DFT results

When Ba2MgNpS5 (Cmc21) is calculated with r2SCAN+rVV10 shifted to the HSE06 gap, the static index of refraction (electronic only) is 2.27, the electronic dielectric constant is 5.14, the n(589 nm) is 2.39, the birefringence Δn at long wavelengths is 0.127, the refractive-index anisotropy at 589 nm is 0.158 and the absorption threshold for vertical transitions at α = 1 μm⁻¹ is 2.65 eV.
When K2AgClF6 (P-1) is calculated with r2SCAN shifted to the HSE06 gap, the static index of refraction (electronic only) is 1.56, the electronic dielectric constant is 2.44, the n(589 nm) is 1.59, the birefringence Δn at long wavelengths is 0.253, the refractive-index anisotropy at 589 nm is 0.282 and the absorption threshold for vertical transitions at α = 1 μm⁻¹ is 2.77 eV.